Calculated properties

Task: estimate the DFT (r2SCAN) result for BaSrAu2In2 (P-3m1).
Answer: 11 component of the elastic stiffness tensor in Voigt notation 81.6 GPa, 12 component of the elastic stiffness tensor in Voigt notation 53.4 GPa, 13 component of the elastic stiffness tensor in Voigt notation 34.9 GPa, 33 component of the elastic stiffness tensor in Voigt notation 34.1 GPa, 44 component of the elastic stiffness tensor in Voigt notation 14.9 GPa and 14 component of the elastic stiffness tensor in Voigt notation 1.4 GPa